PET-OMAD-S (machine-learned potential) gives Al₂BAs₃ (#156) a unit cell volume of 118.8 Å³ and a number of atoms in the cell of 6.
DFT (PBEsol) gives SrYNO (#123) a conventional cell volume (4 atoms) of 62.14 Å³ and a volume per atom of 15.53 Å³.
PET-MAD-S 1.6 (machine-learned potential) gives CdAlSbSe (#160) a unit cell volume (hexagonal axes, Z = 3) of 348.6 Å³.
HISS predicts that Cu₂CdPbSTe₃ (#8) has a conventional cell volume (Z = 2) of 453.1 Å³.
hybrid DFT (HSE06) gives MgNi₆Ga (#123) a unit cell volume of 92.90 Å³, a number of atoms in the cell of 8 and a volume per atom of 11.61 Å³.
PET-OMat-S (machine-learned potential) predicts that LaYRu2Pb2Si2 (P-1) has a unit cell volume of 352.7 Å³, a number of formula units Z of 2 and a volume per atom of 22.04 Å³.
DFT (r2SCAN) predicts that B33 HfNi (Cmcm) has a volume of the unit cell of 127.1 Å³ and a number of atoms in the cell of 8.
DFT (r2SCAN) predicts that Na₃RuO₄ (#13) has a cell volume (16 atoms) of 185.3 Å³.
r²SCAN+D4 predicts that arsenious oxide (As₂O₃) (#92) has a unit-cell volume of 315.2 Å³ and a number of atoms in the cell of 20.
MACE-MPA-0 (machine-learned potential) gives ErPdSb (#216) a conventional cell volume of 282.0 Å³ and a number of formula units Z of 4.
r²SCAN+SOC gives Ti₃Ir₂CuGa₂Al (#38) a cell volume of 265.3 Å³, a number of atoms in the cell of 18 and a volume per atom of 14.74 Å³.
hybrid DFT (HSE06) predicts that Tl2PBi (I-42d) has a volume of the conventional unit cell of 533.8 Å³ and a number of atoms in the cell of 16.
DFT (PBEsol) gives RaSrCaFeO6 (F-43m) a unit cell volume of 540.1 Å³ and a number of formula units Z of 4.
DFT (PBEsol) predicts that BaCoO₂ (#63) has a unit-cell volume (16 atoms) of 249.2 Å³.
r²SCAN+SOC gives CaBr₃ (#2) a unit cell volume (Z = 2) of 266.6 Å³ and a volume per atom of 33.32 Å³.
TPSS predicts that PbBi (#187) has a cell volume (2 atoms) of 61.92 Å³.